DFT (PBE) run on MnNiCa2O6 (P21/c, monoclinic) finished: density = 4.59 g/cm³, energy above competing phases = 65 meV/atom, cohesive energy = 5.05 eV/atom
DFT (PBE) run on BaKSb (P63/mmc, hexagonal) finished: density = 4.17 g/cm³, cohesive energy = 2.63 eV/atom